Simulation summary

hexagonal Cu₃Ta₇O₁₉ (space group P6₃/m); r2SCAN; splitting between the lowest and next conduction bands at the conduction band minimum: 0.44 eV; minimum VB1–VB2 splitting over states near the VBM: 0.00 eV; minimum eigenvalue of the hole effective-mass tensor: 3.10 mₑ; largest principal effective mass of holes: 8.07 mₑ; depth of the highest opposite-spin valence state below the valence band maximum: 0.00 eV; VB1–VB2 splitting at the VBM: 0.00 eV